DFT results

At the PET-OMAD-S (machine-learned potential) level, Te [Pm-3m] shows a cell volume of 31.12 Å³ and a number of atoms in the cell of 1. According to DFT (PBE), cubic MgZn₃S₄ [P4̄3m, no. 215] has a cell volume of 167.1 Å³ and a number of atoms in the cell of 8. According to rev-vdW-DF2, orthorhombic SbBPAs [Pmm2, no. 25] has a cell volume of 86.68 Å³ and a number of formula units Z of 1. At the PET-OMAD-S (machine-learned potential) level, orthorhombic Ta₂Nb₃VGe₄ [Amm2, no. 38] shows a cell volume of 317.6 Å³ and a number of formula units Z of 2. At the DFT (PBE) level, monoclinic AlInPAs [Cm, no. 8] shows a cell volume of 593.2 Å³, a number of atoms in the cell of 24 and a volume per atom of 24.72 Å³. At the PBE0 level, orthorhombic Pb₂(VO)₃(SeO₃)₅ [Pnma, no. 62] shows a cell volume (Z = 4) of 1692 Å³. At the DFT (r2SCAN) level, orthorhombic CaNpS₃ [Pnma, no. 62] shows a cell volume (Z = 4) of 457.0 Å³. According to DFT (r2SCAN), rhombohedral CmTiTa₃C₅ [R3m, no. 160] has a cell volume (hexagonal axes) of 354.0 Å³ and a number of atoms in the cell of 30. At the hybrid DFT (HSE06) level, tetragonal Zr₈ZnCdGa₂ [P422, no. 89] shows a cell volume of 250.3 Å³, a number of formula units Z of 1 and a volume per atom of 20.86 Å³. At the DFT (r2SCAN) level, Ba4Zr3TiO12 [P4/mmm] shows a cell volume of 287.7 Å³, a number of formula units Z of 1 and a volume per atom of 14.39 Å³. According to DFT (PBEsol), 2H-CuScO₂ has a cell volume of 100.7 Å³ and a number of formula units Z of 2. According to DFT (r2SCAN), cubic OsO₃ [Fd3̄m, no. 227] has a cell volume of 1023 Å³, a number of formula units Z of 16 and a volume per atom of 15.99 Å³. At the OFR2 level, SnAu [R-3m] shows a cell volume (hexagonal axes, Z = 3) of 134.3 Å³. At the DFT (PBE) level, M-type YTaO₄ shows a cell volume (24 atoms) of 298.6 Å³. At the DFT (r2SCAN) level, hexagonal Mn₃ScCr₂O₉ [P6₃cm, no. 185] shows a cell volume (30 atoms) of 310.5 Å³. According to DFT (LDA), NaLiMg2F6 [Amm2] has a cell volume of 199.1 Å³, a number of formula units Z of 2 and a volume per atom of 9.953 Å³. According to r2SCAN+D3(BJ)-ATM, ScAuS2 [P3m1] has a cell volume (Z = 1) of 81.58 Å³. At the DFT (PBE) level, monoclinic InGa₃Sb₄ [Pm, no. 6] shows a cell volume (8 atoms) of 252.6 Å³. According to DFT (r2SCAN), monoclinic Cd₆TeS₃Se₂ [Cm, no. 8] has a cell volume of 672.7 Å³, a number of atoms in the cell of 24 and a volume per atom of 28.03 Å³. At the HSE06+D3 level, hexagonal ZrS₂ [P6₃mc, no. 186] shows a cell volume of 140.5 Å³ and a number of formula units Z of 2. According to r2SCAN+rVV10, monoclinic RbAuS₃ [C2/c, no. 15] has a cell volume of 524.6 Å³, a number of formula units Z of 4 and a volume per atom of 26.23 Å³. At the DFT (LDA) level, tetragonal LaVO₄ [I4₁/amd, no. 141] shows a cell volume (Z = 4) of 347.5 Å³. At the DFT (PBEsol) level, cubic CdS [F4̄3m, no. 216] shows a cell volume (Z = 4) of 198.6 Å³. At the DFT (r2SCAN) level, MgSn2HgTe4 [P2/m] shows a cell volume of 239.0 Å³ and a number of formula units Z of 1. According to MACE-MPA-0 (machine-learned potential), Mg2InGaAl2O8 [Pm] has a cell volume of 153.8 Å³ and a number of atoms in the cell of 14. According to hybrid DFT (HSE06), WReF8 [P4/mmm] has a cell volume (Z = 1) of 133.6 Å³. At the PET-OMat-S (machine-learned potential) level, cubic MgTiPtCu [F4̄3m, no. 216] shows a cell volume of 245.2 Å³ and a number of atoms in the cell of 16. According to DFT (r2SCAN), tetragonal Ti₄C₃N [I4/mmm, no. 139] has a cell volume (16 atoms) of 159.2 Å³ and a volume per atom of 9.950 Å³. According to hybrid DFT (HSE06), rhombohedral Sn₂SiGe₂ [R3m, no. 160] has a cell volume (hexagonal axes, 30 atoms) of 808.6 Å³. According to DFT (PBEsol), orthorhombic HfTaGe [Fmmm, no. 69] has a cell volume of 419.5 Å³ and a number of formula units Z of 8. According to r2SCAN+rVV10, orthorhombic BeP₂ [Pna2₁, no. 33] has a cell volume of 195.6 Å³ and a number of atoms in the cell of 12. According to DFT (r2SCAN), Ga2Al4P2Sb3As [P1] has a cell volume of 299.1 Å³, a number of formula units Z of 1 and a volume per atom of 24.92 Å³.